Computed values

formula & space group & case & functional & remark & result \\
\hline
TiPN3 & Amm2, No. 38 & calculated at 600 K & r2SCAN & - & median mean free path of heat carriers 6.2 nm; median speed of heat-carrying phonons 5.4 km/s; median lifetime of heat-carrying phonons 0.95 ps \\
Ag13Au3 & Amm2, No. 38 & - & r2SCAN & - & Fermi-level density of states g(E_F) in the presence of SOC 0.24 per eV per atom \\
SbSeBr & Pnma, No. 62 & - & r2SCAN+rVV10 & - & elastic stiffness C11 29.8 GPa; elastic stiffness C12 13.2 GPa; elastic stiffness C13 18.5 GPa; elastic stiffness C22 61.9 GPa; elastic stiffness C23 12.9 GPa; elastic stiffness C33 25.8 GPa \\
C4H12BrP & P63mc, No. 186 & - & r2SCAN+rVV10 & - & per-atom electron population of the occupied C(2p) states 3.6; per-atom electron population of the occupied H(1s) states 0.6; normalized first moment of the occupied H 1s projected density of states about the VBM -5.00 eV; per-atom electron population of the occupied P(3p) states 2.5; per-atom electron population of the occupied Br(4p) states 5.8; normalized first moment of the occupied Br 4p projected density of states about the VBM -0.12 eV \\
La4Sc & R-3m, No. 166 & under an applied pressure of 1 GPa & PBEsol & - & lowest q = 0 optical phonon frequency ν_opt (minus sign if imaginary) 29.90 cm-1 \\
PbMnCl6 & C2/c, No. 15 & - & r2SCAN+U+rVV10 & - & electron effective mass along the b axis 1.4 m₀; effective electron mass at 3° to the ab-plane normal 1.9 m₀; effective electron mass at 3° to the a direction 4.3 m₀ \\
La3Mg3PtIn2 & P-62m & - & r2SCAN & - & compression modulus 53 GPa \\
amorphous Al52Ge48 oxide & - & - & r2SCAN+rVV10 & a learned potential made the glass & ρ 3.751 g cm⁻³; elastic modulus 96.745 GPa; mean coordination of the cations 4.484; mean bond distance 1.796 Å; E_form -2.409 eV per atom \\
BaBi2O6 & Fddd, No. 70 & W_Bi, site fraction 1/8 & r2SCAN+rVV10+SOC & doubtful: it includes the strain energy of another functional's geometry & energy of substitution -5.76 eV \\
Fe2CoNi4W & P4/mmm, No. 123 & 1:1 superlattice & PBEsol & - & E_f -0.04 eV per atom \\
YCrB4 & Pbam, No. 55 & - & r2SCAN + spin-orbit coupling & - & anisotropy constant K 0.015 MJ/m³; magnetic anisotropy ΔE 0.0056 meV per magnetic atom \\
CsGaCr2O8 & P-3m1 & - & r2SCAN + spin-orbit coupling & - & r2SCAN band gap with spin-orbit coupling 2.80 eV \\